- InGeSb (P213), on the lattice of AuGeSb: LDA density of states within about 0.4 eV of the Fermi level 0.539 states/eV per atom
- CsKReF6 (P-31c): r²SCAN energy above hull 43 meV/atom, cohesive energy 4.34 eV/atom, density 3.87 g/cm³, formation energy with spin-orbit coupling -2.736 eV/atom
- Ru₂InSn (P4/mmm): r²SCAN permittivity at 633 nm (ε1) 8.9, permittivity at 633 nm (ε2) 19
- BaMg₂Si₂O₇ (C2/c), negative charge carriers (e⁻): r²SCAN + SOC highest power factor over relaxation time (300 K) 2.7 ×10¹⁰ W/(m K² s), highest power factor over relaxation time (600 K) 7.7 ×10¹⁰ W/(m K² s), highest power factor over relaxation time (900 K) 14 ×10¹⁰ W/(m K² s)
- Ba2CaTeO6 (Fm-3m), F on O's site, in the growth that favours it most: r²SCAN with HSE06 band edges formation energy with Fermi level at valence band top (charge +1) -1.66 eV, formation energy with Fermi level at valence band top (charge 0) 2.19 eV, formation energy with Fermi level at valence band top (charge -1) 5.78 eV
- ScMg₅ (Cmmm): r²SCAN states at the Fermi level 0.53 per eV per atom
- Ag₂Cu₃ (C2/m): HSE lowest optical phonon at the zone centre (negative if imaginary) 98.19 cm⁻¹
- nickel disulphide (R3̄m): r²SCAN+rVV10 quadrupole coupling size (S) 1.78 MHz, highest NQR line (S) 0.891 MHz